Simulation summary

At the r2SCAN meta-GGA level, ordered In0.5Ga1.5NSb (R3m) shows a unit cell volume (hexagonal axes) of 494.0 Å³, a number of atoms in the cell of 24 and a volume per atom of 20.58 Å³.
According to r2SCAN meta-GGA, YIn4N5 (I4/m) has a unit cell volume (20 atoms) of 261.8 Å³.
At the PBE+D3(BJ) level, Cd2AsBr (P3m1) shows a unit cell volume of 123.8 Å³ and a number of atoms in the cell of 4.
At the r2SCAN meta-GGA level, ZrFeSb (P6_3mc) shows a unit cell volume (6 atoms) of 113.0 Å³.
According to r2SCAN meta-GGA, copper gallium diselenide (I-42m) has a unit cell volume of 383.1 Å³ and a number of atoms in the cell of 16.
According to r2SCAN+rVV10, MgUO2Cl4 (C2/m) has a unit cell volume of 348.5 Å³, a number of formula units Z of 2 and a volume per atom of 21.78 Å³.
At the r2SCAN+rVV10 level, NbW4Cr5 (P4/mmm) shows a unit cell volume (10 atoms) of 137.4 Å³ and a volume per atom of 13.74 Å³.
At the revPBE level, GdIn3 (Pm-3m) shows a unit cell volume (4 atoms) of 105.1 Å³.
According to r2SCAN meta-GGA, CePtIn4 (Cmcm) has a unit cell volume (Z = 4) of 571.4 Å³.
According to DFT-LDA, tungsten phosphide (P-6m2) has a unit cell volume (2 atoms) of 28.01 Å³.
At the r2SCAN+rVV10 level, Cs3Pt2Ge2Br (Pmmn) shows a unit cell volume of 566.9 Å³ and a number of formula units Z of 2.
According to GFN1-xTB (tight binding), ordered Ge0.25Si0.75C (R3m) has a unit cell volume (hexagonal axes) of 276.4 Å³ and a number of atoms in the cell of 24.
According to r2SCAN meta-GGA, V3Cr4 (R-3) has a unit cell volume (hexagonal axes) of 503.2 Å³ and a number of atoms in the cell of 42.
According to r2SCAN meta-GGA, WGeO4 (P4/mmm) has a unit cell volume of 57.77 Å³, a number of atoms in the cell of 6 and a volume per atom of 9.627 Å³.
At the DFT (PBEsol) level, Nb2AsP (Imm2) shows a unit cell volume of 391.9 Å³ and a number of formula units Z of 6.
According to rev-vdW-DF2, rocksalt yttrium nitride (Fm-3m) has a unit cell volume of 117.5 Å³, a number of formula units Z of 4 and a volume per atom of 14.68 Å³.
At the PET-MAD-S 1.6 (machine-learned potential) level, TiZr3C3 (R3m) shows a unit cell volume (hexagonal axes) of 301.1 Å³, a number of formula units Z of 3 and a volume per atom of 14.34 Å³.
According to PET-MAD-S 1.6 (machine-learned potential), MgGeP2 (I-42d) has a unit cell volume of 354.9 Å³ and a number of formula units Z of 4.
At the r2SCAN+rVV10 level, Cd3NCl2I (Pm) shows a unit cell volume (7 atoms) of 183.4 Å³.
According to r2SCAN meta-GGA, Pb2CdSn2S5 (R-3m) has a unit cell volume (hexagonal axes, Z = 3) of 735.7 Å³.
At the r2SCAN meta-GGA level, Zr3Ti2Zn (P4/mmm) shows a unit cell volume (6 atoms) of 119.8 Å³ and a volume per atom of 19.96 Å³.
According to r2SCAN meta-GGA, Sc3SnB (Pm-3m) has a unit cell volume of 100.3 Å³, a number of formula units Z of 1 and a volume per atom of 20.07 Å³.
At the DFT (PBEsol) level, ScTiMn4 (F-43m) shows a unit cell volume of 307.2 Å³, a number of formula units Z of 4 and a volume per atom of 12.80 Å³.
At the PET-OMat-S+D3(BJ) (machine-learned potential) level, C10H18Br2N4S2Sn (P-1) shows a unit cell volume (37 atoms) of 424.4 Å³ and a volume per atom of 11.47 Å³.
At the r2SCAN meta-GGA level, TlBiSeTe (R3m) shows a unit cell volume (hexagonal axes) of 393.3 Å³ and a number of atoms in the cell of 12.
At the r2SCAN meta-GGA level, Hf2Al4C5 (R-3m) shows a unit cell volume (hexagonal axes, 33 atoms) of 388.7 Å³.
According to r2SCANh, In2AlP3 (Imm2) has a unit cell volume of 284.2 Å³ and a number of atoms in the cell of 12.
At the r2SCAN+U level, Cs2RbV3F12 (P-1) shows a unit cell volume of 308.2 Å³ and a number of formula units Z of 1.
At the r2SCAN+rVV10 level, NbTeSe (P3m1) shows a unit cell volume of 73.41 Å³ and a number of atoms in the cell of 3.
At the MACE-MPA-0 (machine-learned potential) level, MgCd2Hg2O5 (C2/m) shows a unit cell volume of 272.9 Å³ and a number of formula units Z of 2.
According to DFT (PBEsol), Sr2CoAl (R3m) has a unit cell volume (hexagonal axes) of 367.2 Å³, a number of atoms in the cell of 12 and a volume per atom of 30.60 Å³.
At the r2SCAN meta-GGA level, Zr2W2C3 (R3m) shows a unit cell volume (hexagonal axes) of 266.4 Å³ and a number of formula units Z of 3.